| formula | symmetry | lab value | method | remark | result |
|---|---|---|---|---|---|
| LaMg2Pt2 | I4/mmm | - | DFT (r2SCAN) | - | energy above the convex hull 0.0 meV/atom; cohesive energy 4.72 eV/atom; DOS at E_F 0.41 per eV per atom; γ_bare 4.80 mJ/(mol K²); ρ 9.09 g/cm^3; formation energy per atom including spin-orbit coupling -0.944 eV/atom |
| LaFeGe3 | Cmmm | - | DFT (r2SCAN) | - | energy above the convex hull 58 meV/atom; cohesive energy 4.47 eV/atom; DOS at E_F 0.37 per eV per atom; γ_bare 4.35 mJ/(mol K²); ρ 6.77 g/cm^3 |
| Sc2PtSe | Cmcm | - | DFT (r2SCAN) | - | energy above the convex hull 16 meV/atom; cohesive energy 5.63 eV/atom; DOS at E_F 0.70 per eV per atom; γ_bare 6.60 mJ/(mol K²); ρ 7.65 g/cm^3; formation energy per atom including spin-orbit coupling -1.559 eV/atom |
| TiNi4Zn | F-43m | - | DFT (r2SCAN) | - | energy above the convex hull 101 meV/atom; cohesive energy 4.42 eV/atom; DOS at E_F 0.67 per eV per atom; γ_bare 9.42 mJ/(mol K²); ρ 8.13 g/cm^3 |
| HfCoRuGa | F-43m | - | DFT (r2SCAN) | - | energy above the convex hull 18 meV/atom; cohesive energy 5.60 eV/atom; DOS at E_F 0.08 per eV per atom; γ_bare 0.72 mJ/(mol K²); ρ 11.89 g/cm^3; formation energy per atom including spin-orbit coupling -0.545 eV/atom |
| La6RhSe3S2 | C2/m | - | r2SCAN+rVV10 | - | energy above the convex hull 24 meV/atom; cohesive energy 5.85 eV/atom; DOS at E_F 0.55 per eV per atom; γ_bare 15.5 mJ/(mol K²); ρ 6.34 g/cm^3 |
| FeRh6B3 | Cm | - | DFT (r2SCAN) | - | energy above the convex hull 40 meV/atom; cohesive energy 5.88 eV/atom; DOS at E_F 0.68 per eV per atom; γ_bare 16.1 mJ/(mol K²); ρ 10.27 g/cm^3 |
| Sr3Rh4Ge4 | Immm | - | DFT (r2SCAN) | - | energy above the convex hull 50 meV/atom; cohesive energy 4.63 eV/atom; DOS at E_F 0.41 per eV per atom; γ_bare 10.6 mJ/(mol K²); ρ 6.95 g/cm^3 |
| TmHg | Pm-3m | - | DFT (r2SCAN) | 4f levels left out | energy above the convex hull 0.0 meV/atom; DOS at E_F 0.57 per eV per atom; γ_bare 2.68 mJ/(mol K²); ρ 12.74 g/cm^3; formation energy per atom including spin-orbit coupling -0.610 eV/atom |
| Tb6Ni2Ga | Immm | - | DFT (r2SCAN) | - | energy above the convex hull 6 meV/atom; DOS at E_F 0.83 per eV per atom; γ_bare 17.55 mJ/(mol K²); ρ 8.57 g/cm^3 |
| ScMnAu4 | P4/mmm | - | DFT (r2SCAN) | - | energy above the convex hull 18 meV/atom; cohesive energy 4.06 eV/atom; DOS at E_F 0.35 per eV per atom; γ_bare 4.98 mJ/(mol K²); ρ 13.94 g/cm^3; formation energy per atom including spin-orbit coupling -0.584 eV/atom |
| Cr23C6-type Fe23B6 | Fm-3m | density 7.38 g/cm³ (cubic) | DFT (r2SCAN) | - | energy above the convex hull 33 meV/atom; cohesive energy 5.10 eV/atom; DOS at E_F 0.51 per eV per atom; γ_bare 34.8 mJ/(mol K²); ρ 7.39 g/cm^3 |
| TiIr4Al3 | I4/mmm | - | DFT (r2SCAN) | - | energy above the convex hull 18 meV/atom; cohesive energy 6.53 eV/atom; DOS at E_F 0.30 per eV per atom; γ_bare 5.60 mJ/(mol K²); ρ 13.45 g/cm^3; formation energy per atom including spin-orbit coupling -1.013 eV/atom |
| Mg5Pd6Sn | Cmmm | - | DFT (r2SCAN) | - | energy above the convex hull 3 meV/atom; cohesive energy 3.74 eV/atom; DOS at E_F 0.36 per eV per atom; γ_bare 10.1 mJ/(mol K²); ρ 7.57 g/cm^3; formation energy per atom including spin-orbit coupling -0.698 eV/atom |
| Ir2CrGa | P4/mmm | - | DFT (r2SCAN) | - | energy above the convex hull 0.0 meV/atom; cohesive energy 5.51 eV/atom; DOS at E_F 0.32 per eV per atom; γ_bare 3.04 mJ/(mol K²); ρ 15.32 g/cm^3; formation energy per atom including spin-orbit coupling -0.350 eV/atom |
| Mn2Co2Ni2InAl | P-4m2 | - | DFT (r2SCAN) | - | energy above the convex hull 42 meV/atom; cohesive energy 4.22 eV/atom; DOS at E_F 0.27 per eV per atom; γ_bare 5.12 mJ/(mol K²); ρ 7.99 g/cm^3 |